Compound  Symmetry  Theory  Permittivity at 633 nm (ε1)  Permittivity at 633 nm (ε2)
RhPtSb4  P21/c  r²SCAN  16  28